Simulation summary

r2SCAN+rVV10 run on SnCa2S (#166), Mössbauer hyperfine parameters of 119Sn finished: Sn isomer shift relative to CaSnO3 or SnO2 = 2.33 mm/s, Sn quadrupole splitting = 3.47 mm/s, tin electric field gradient (V_zz) = -41.9 ×10²¹ V/m², η of the EFG at Sn = 0.00
r2SCAN run on Ni21Lu2B6 (#225) finished: formation energy per atom = -0.34 eV/atom
r2SCAN run on AgPO3 (#14) finished: lattice vibrational free energy at 50 K = 82 meV atom⁻¹, lattice vibrational free energy at 100 K = 79 meV atom⁻¹, lattice vibrational free energy at 200 K = 65 meV atom⁻¹, lattice vibrational free energy at 298 K = 44 meV atom⁻¹, lattice vibrational free energy at 600 K = -51 meV atom⁻¹, lattice vibrational free energy at 1000 K = -231 meV atom⁻¹
r2SCAN run on rock-salt ScS (Fm-3m), +1.2% uniaxial strain along [110] (remark: without LO-TO splitting) finished: highest optical phonon frequency at Γ = 318 cm^-1